| crystal | space group | functional | valence spin splitting [meV] | valence spin splitting coefficient α [eV Å] | conduction spin splitting [meV] | conduction spin splitting coefficient α [eV Å] |
|---|---|---|---|---|---|---|
| RbH3Te | Pnnm | r2SCAN + spin-orbit coupling | 0.00 | 0.00 | 0.00 | 0.00 |
| HgH₂S | C2/m, #12 | r2SCAN + spin-orbit coupling | 0.00 | 0.00 | 0.00 | 0.00 |
| La4Si2O7Se3 | I41/amd | r2SCAN + spin-orbit coupling | 0.00 | 0.00 | 0.00 | 0.00 |
| SrScH₅ | C2/c, #15 | r2SCAN + spin-orbit coupling | 0.00 | 0.00 | 0.00 | 0.00 |